Calculated properties

monoclinic PbTiO2 in P2/c, no. 13 was studied in r2SCAN+U+rVV10, where its net moment equals 0.00 μB/formula unit.

Lu2IrGa8 in P4/mmm was studied in r²SCAN, where its net moment equals 0.00 μB/formula unit.

Within r²SCAN, trigonal Be35TcO36 in P3m1, no. 156 is found to have a net moment of 5.00 μB/formula unit.

orthorhombic BaLaCuTe3 in Cmcm, no. 63 was studied in r²SCAN, where its net moment equals 0.00 μB/formula unit.

Within r²SCAN, hexagonal Pt2Co3In3 in P-62m, no. 189 (remark: another spin order may be lower) is found to have a net moment of 5.37 μB/formula unit.

Within r²SCAN, tetragonal Fe2NiB2 in P4/mbm, no. 127 is found to have a net moment of 4.90 μB/formula unit.

Within r²SCAN, hexagonal Fe2N in P63/mmc, no. 194 is found to have a net moment of 0.00 μB/formula unit.

monoclinic KNa3Pa2S6 in C2/m, no. 12 was studied in r²SCAN, where its net moment equals 0.00 μB/formula unit.

trigonal BaSr2MgSi2O8 in P-3m1, no. 164 was studied in r²SCAN, where its net moment equals 0.00 μB/formula unit.

orthorhombic NbAl in Cmmm, no. 65 was studied in r²SCAN, where its net moment equals 0.00 μB/formula unit.

tetragonal VFePt3Ni3 in P-4m2, no. 115 was studied in RPBE (remark: another spin order may be lower), where its net moment equals 5.84 μB/formula unit.

PaIrSn in F-43m was studied in r²SCAN, where its net moment equals 0.00 μB/formula unit.